Calculated properties

In2BaTe4 [Cccm] / r²SCAN with spin–orbit coupling (remark: The undoped crystal's own electrons and holes change the coefficient by 10 μV/K or more up to 10¹⁸ per cm³ at 900 K, and the second set's often at heavier doping and lower temperature too. Those values hang on the gap, and on giving electrons and holes the same relaxation time. r2SCAN usually makes a gap too narrow. HSE06 gives these bands a gap of 1.40 eV) / intrinsic a-axis thermopower at 600 K -401 uV/K / intrinsic a-axis thermopower at 900 K -284 uV/K / Sb (undoped, 600 K) -500 uV/K / Sb (undoped, 900 K) -319 uV/K / intrinsic c-axis thermopower at 600 K -624 uV/K / intrinsic c-axis thermopower at 900 K -426 uV/K
Sr3IBr5 [Cmmm] / r²SCAN+rVV10 / EFG Vzz (I) -12.3 ×10²¹ V/m² / asymmetry parameter of the electric field gradient at I 0.85 / absolute value of the nuclear quadrupole coupling constant of iodine 205 MHz / max. NQR freq. (I) 55.6 MHz
PtCo3Sc2 [P6_3/mmc] / DFT (r2SCAN) / asymmetry parameter of the electric field gradient at Sc 0.00 / EFG Vzz (Co) -0.98 ×10²¹ V/m²
TaVSi2P2 [P4mm] / SevenNet-0 (machine-learned potential) / volume 14.2 A^3/atom
Mn2Mo [I4/mmm] / OFR2 (remark: doubtful) / volume 12.7 A^3/atom
SnRuMnTa [F-43m] / hybrid DFT (HSE06) / theoretical smallest direct band-gap energy Eg,dir 1.67 eV / theoretical band gap in the presence of spin-orbit coupling 0.65 eV / theoretical minimum direct band gap with spin-orbit coupling 1.63 eV
rhombohedral antimony, -3% biaxial strain in the (10-10) plane / DFT-PBEsol / lowest zone-centre optic mode frequency (negative when imaginary) 38.76 cm⁻¹
CoRe3O [P-3m1] / DFT (r2SCAN) / volume 13.2 A^3/atom
LaAgSi2 [Cmcm] / DFT (r2SCAN) / lowest zone-centre optic mode frequency (negative when imaginary) 82.39 cm⁻¹
RbCuMgS2 [Cmme] / r²SCAN+rVV10 / EFG Vzz (S) 2.96 ×10²¹ V/m² / asymmetry parameter of the electric field gradient at S 0.43 / absolute value of the nuclear quadrupole coupling constant of sulfur 4.97 MHz / max. NQR freq. (S) 2.56 MHz
MnZr6Te2 [P-62m] / DFT (r2SCAN) (remark: metallic, and in good metals electrons carry most of the heat) / K/μ 2.07 / longitudinal sound velocity vL 4.95 km/s / transverse acoustic velocity 2.68 km/s / mean sound velocity vm 2.99 km/s / Debye temp. 320 K / minimum lattice thermal conductivity κ_min 0.74 W/(m·K)
Pd2LaBaP2 [P-3m1] / DFT (r2SCAN) / shear modulus 39.4 GPa / Young's modulus 103 GPa / Poisson's ratio 0.30 / ρ 6.70 g/cm3 / incompressibility K 86.2 GPa / AU 0.20
cubic CaF2(111) on tetragonal BaO2(001), lattice match 2 / r²SCAN+rVV10 with HSE06 band edges / valence band discontinuity ΔEv (positive if higher in CaF2) -4.37 eV / conduction band discontinuity ΔEc (positive if higher in CaF2) 1.27 eV
Ca4SiS2(0 1 1) surface [Cmcm] / DFT (r2SCAN) / surface energy 0.56 J m⁻²
ScSiTe3 [P-31m], point defect H_{i}, in the growth that favours it most / r²SCAN+rVV10 with HSE06 band edges / defect formation energy of the +1 charge state for EF at the valence band edge 0.97 eV / defect formation energy of the -1 charge state for EF at the valence band edge 2.33 eV
Ba3Cs2O(0 1 0) surface [Pmmn] / DFT (r2SCAN) / vacuum work function 1.96 eV
C11H10BF2IN2 [P-1] / r²SCAN+rVV10 / average Bader volume of C 9.8 Å³ / average Bader volume of H 6.5 Å³ / average Bader volume of B 1.2 Å³ / average Bader volume of N 11.7 Å³ / average Bader volume of I 47.7 Å³ / average Bader volume of F 15.4 Å³
Y8P3OSe4 [R-3m] / DFT (r2SCAN) / shortest Y–O distance 2.63 Å / shortest Y–P distance 2.73 Å / shortest Y–Se distance 2.91 Å
Pd2YBa3O9 [P6_3/mmc] / DFT (r2SCAN) / volume 14.7 A^3/atom
SnN2I2 [C2/m] / r²SCAN+rVV10 / energy above the hull (EAH) 16 meV atom⁻¹ / cohesive energy (E_coh) 3.51 eV/atom / ρ 3.89 g/cm3 / formation enthalpy with spin-orbit coupling -0.304 eV/atom
Mn2Pd4AlSn [R-3m] / DFT (r2SCAN) / volume 15.4 A^3/atom
Mg2SrBa2As4 [C2/m] / DFT-PBEsol / volume 27.7 A^3/atom
Nb3AgO8 [Ibam] / DFT (r2SCAN) / electron effective mass me* along the a direction 0.94 m0 / b-axis electron effective mass 2.4 m0 / c-axis electron effective mass 4.8 m0
Sc2Hf3ZrAl6 [Imm2] / PET-OMAD-S (machine-learned potential) / ΔHf -0.41 eV/atom
AlAgTeSe [I2_12_12_1] / r²SCAN+rVV10 (remark: without LO-TO splitting) / highest-frequency Γ mode without LO–TO splitting 351 cm⁻¹
Co9Ta2Sc [R-3m] / DFT (r2SCAN) / magnetization M 1.16 μB/atom
TaSnF7 [P2_1/m] / r²SCAN+rVV10 / shortest Ta–F distance 1.88 Å / shortest Sn–F distance 2.22 Å
MoHoSr2O6 [P2_1/c] / hybrid DFT (HSE06) (remark: 4f levels left out) / theoretical band gap Eg 1.35 eV
I-42d ZnGeP2(110) on Pm-3m LaAlO3(110) / r²SCAN+rVV10 / ideal work of separation 1.44 J m⁻² / minimum distance across the interface d_min 1.89 Å / interface dipole barrier 1.69 eV
Al2ScY [P4/mmm] / DFT (r2SCAN) / ΔHf -0.41 eV/atom
LaB2O4Br [P-1] / DFT (r2SCAN) / theoretical smallest direct band-gap energy Eg,dir 3.96 eV
Ir2Ba7O12 [R32] / hybrid DFT (HSE06) / theoretical band gap Eg 1.25 eV